hybrid DFT (HSE06) gives tetragonal ordered SrTe0.2Se0.8 (I4/mmm) (at 1 GPa) a lowest optical phonon frequency at Γ (imaginary shown as negative) of 38.49 cm^-1. r2SCAN shifted to the HSE06 gap gives CuCd(AsO4)(OH) (Pnma) an index of refraction along a at a wavelength of 589 nm of 1.89, a b-axis refractive index at 589 nm of 1.92 and a RI at 589 nm (along c) of 1.89. r2SCAN+rVV10 gives the (11-20) surface of Cs4CaI6 (R-3c) an E_vac − E_VBM of 5.55 eV. DFT (r2SCAN) gives the monoclinic NdCuTe2 (11-1) surface (P21/c) a γ_surf of 0.32 J/m2. DFT (r2SCAN) gives monoclinic Cd3Hg3SSe5 (Cm) an average volume per atom of 28.7 Å³ per atom. DFT (r2SCAN) gives As on N's site next to a vacancy of Ga in wurtzite GaN (P63mc) (remark: As_N–v_Ga(0) can rearrange into a lower defect; As_N–v_Ga can rearrange into a lower defect) a charge-state transition level (-/0) referenced to the VBM of 1.48 eV. DFT (r2SCAN) gives tetragonal SrMnAgP (P4/nmm) a reflectance at a wavelength of 450 nm of 35 %, a reflectance at a wavelength of 550 nm of 33 %, a reflectance at a wavelength of 633 nm of 34 % and a reflectance at a wavelength of 650 nm of 35 %. r2SCAN+rVV10 predicts that Ag2GaAlSe4 (I-4) has an elastic constant C16 of 0.8 GPa. HISS predicts that tetragonal CaZn4Se5 (I-4m2) has a calculated bandgap of 2.78 eV. DFT (r2SCAN) gives monoclinic CuScS2 (C2/m) a heat of formation of -1.49 eV/atom. r2SCAN+rVV10 predicts that CaMgTe2 (Fd-3m) has a total magnetic moment per atom of 0.00 Bohr magnetons per atom. r2SCAN+rVV10 gives K2Mn2C12O12·2H2O (P21/c) a formation energy relative to the convex hull of 127 meV per atom, a cohesive energy of the solid of 5.57 eV/atom and a theoretical density of 2.52 g/cc.